Computed values

compound, space group, theory, lowest ω_opt(Γ) (< 0 if imaginary) [cm⁻¹]
cubic perovskite SrFeO₃, Pm-3m, PBEsol, 165.2